First-principles data

When NpScHgO6 in #149 is calculated with DFT-r2SCAN, the ΔE_hull is 104 meV per atom, the cohesive energy is 5.28 eV per atom, the theoretical density is 7.68 g/cm^3 and the ΔE_f with SOC is -2.440 eV per atom. When HfZnMgO4 in #74 is calculated with DFT-r2SCAN, the K_0 is 156 GPa. When the (12-32) surface of Fe3MnSc2 in #166 is calculated with DFT-r2SCAN, the surface energy γ is 2.00 J m-2. When Ni7Fe3 in #12 is calculated with DFT-r2SCAN, the cell volume per atom is 10.9 Å³/atom. We ran DFT-r2SCAN on the (001) surface of GaMg2CuS4 in #121 (terminated by half a layer of Mg, with 2 S beneath, from the bulk band edges) and found that its surface electron affinity is 4.50 eV. When hole carriers in SnCuYSe2S in #63 is calculated with r²SCAN with spin–orbit coupling, the highest power factor normalised by the relaxation time at 300 K with a Seebeck coefficient of magnitude no less than 100 microvolts per K is 12 ×10¹⁰ W/(m K² s). When ordered Hg0.5Zn0.5Se in #31 (at 300 K) is calculated with r²SCAN+rVV10, the lattice thermal conductivity κ_L of an individual 100 nm crystallite along the a axis is 0.99 W/(m·K), the b-axis κ_ph within one 100 nm crystallite is 0.43 W/(m·K) and the c-axis lattice thermal conductivity of a single 100 nm grain is 0.58 W/(m·K). When TiNb3S6 in P6322 is calculated with r²SCAN+rVV10 (remark: the magnetic order is undecided), the net spin moment is 0.10 Bohr magnetons per atom. We ran DFT-r2SCAN on ordered Ta0.5Nb1.5GaC in #156 and found that its wavelength of the dip in R(λ) is 580 nm and its reflectance at the dip is 47 %. When GaSb/In0.4375Ga0.5625As0.5Sb0.5 on GaSb(110) is calculated with HSE06 with spin–orbit coupling, the conduction band discontinuity ΔE_c (positive if higher in In0.4375Ga0.5625As0.5Sb0.5) is -0.573 eV, the valence band discontinuity ΔE_v (positive if higher in GaSb) is 0.232 eV, the theoretical bandgap of GaSb is 0.593 eV and the theoretical bandgap of In0.4375Ga0.5625As0.5Sb0.5 is 0.252 eV. When Sn8Pd3Mg4 in #115 is calculated with DFT-r2SCAN, the worst-axis resistivity scaling figure of merit ρ_0 × λ is 24.1 ×10⁻¹⁶ Ω m². We ran DFT-r2SCAN on Ga3Au5Ba in #63 and found that its spectral width of the indefinite-permittivity range is 0.00 eV and its interband ε_2 averaged over 800–2500 nm is 48. When SnZrMnO6 in #102 (at 600 K) is calculated with r²SCAN+U, the lattice thermal conductivity κ_L of an individual 100 nm crystallite along the a axis is 5.5 W/(m·K), the b-axis κ_ph within one 100 nm crystallite is 5.5 W/(m·K) and the c-axis lattice thermal conductivity of a single 100 nm grain is 5.0 W/(m·K). We ran DFT-PBEsol on MoHfVC3 in #164 (remark: without LO-TO splitting) and found that its highest optical phonon frequency at Γ is 709 1/cm. We ran DFT-r2SCAN on ordered Pd3Ga0.75Al0.25 in #123 and found that its optical reflectivity R at 450 nm is 61 %, its optical reflectivity R at 550 nm is 66 %, its optical reflectivity R at 633 nm is 63 % and its optical reflectivity R at 650 nm is 62 %. We ran r²SCAN+D3(BJ) on Hf3SSe4Te in #156 (-0.5% uniaxial strain along [11-20]) and found that its lowest zone-centre optic mode frequency (negative when imaginary) is 17.33 1/cm. We ran r²SCAN+rVV10 on amorphous B–Si–Y–O (23.3 at.% B, 8.8 at.% Si, 6.1 at.% Y and 61.8 at.% O) (remark: a learned potential made the glass) and found that its density (d) is 2.721 g/cm^3, its Young's modulus is 62.034 GPa, its mean cation coordination number is 3.915, its mean nearest-neighbour bond distance is 1.702 Å and its formation energy per atom is -2.857 eV per atom. We ran DFT-r2SCAN on Ag4Y3Si4 in #71 and found that its formation energy is -0.49 eV per atom. When BaSnF6 (barium hexafluorostannate) in #166 is calculated with DFT-r2SCAN (remark: has imaginary modes; without LO-TO splitting), the highest optical phonon frequency at Γ is 585 1/cm. We ran r²SCAN+rVV10 on amorphous SiNOH (atomic ratio Si:N:O:H = 62:7:7:24, mass density 2.322 g cm⁻³) (remark: a learned potential made the glass) and found that its minimum thermal conductivity at 300 K (Cahill-Pohl model) is 1.2 W/(m·K), its high-temperature amorphous limit of thermal conductivity (Cahill–Pohl) is 1.5 W/(m·K), its speed of sound (longitudinal) is 7.26 km s⁻¹ and its transverse speed of sound is 4.09 km s⁻¹. We ran r²SCAN+rVV10 on InHoPbBr6 in #163 and found that its energy separation ΔE to the next valence band is 0.00 eV. When Mn5Ba6O16 in #64 is calculated with r²SCAN+U, the net spin moment is 0.00 Bohr magnetons per atom. When ScCoSr2PO3 in #129 (at 300 K) is calculated with DFT-r2SCAN, the 100 × F_cubic/F_harmonic at classical thermal displacements is 16, the 100 × τ_4ph⁻¹/τ_total⁻¹ for heat-carrying modes is 23 and the off-diagonal contribution to lattice thermal conductivity in percent is 16. When PtPdRh6 in #12 is calculated with DFT-r2SCAN, the Rh 4d projected DOS at the Fermi level (states/eV per Rh atom) is 1.41, the Pd 4d projected DOS at the Fermi level (states/eV per Pd atom) is 1.05 and the Pt 5d projected DOS at the Fermi level (states/eV per Pt atom) is 1.07.